Simulation summary

formula; space group; theory; optical birefringence at λ = 1064 nm (provided ħω is below the direct bandgap); refractive index n at 1064 nm (below the direct band gap)
cubic SnSi; F-43m; r2SCAN+rVV10 with independent particles and G0W0's gap, at 1064 nm; 0.000; 3.93